Calculated properties

1. Cs2HgCl4 (Pnma): r2SCAN+rVV10 enthalpy of formation -1.7 eV per atom
2. KRbIn2As2O (Cm): SevenNet-l3i5+D3(BJ) (machine-learned potential) enthalpy of formation -0.7 eV per atom
3. RuNi3Co2 (P3m1): GAM (remark: doubtful: it includes the strain energy of another functional's geometry) enthalpy of formation 0.1 eV per atom
4. Lu2Ni4SiP3 (P4mm): DFT (r2SCAN) enthalpy of formation -1.0 eV per atom
5. RbLiCN2 (P2/c): DFT (r2SCAN) enthalpy of formation -0.6 eV per atom
6. Sc4TiAl (Cmmm): DFT (r2SCAN) enthalpy of formation -0.1 eV per atom
7. Y2MgPt3Ge4 (P-4m2): DFT (r2SCAN) enthalpy of formation -0.9 eV per atom
8. K3LaP2S8 (P21/c): r2SCAN+rVV10 enthalpy of formation -1.3 eV per atom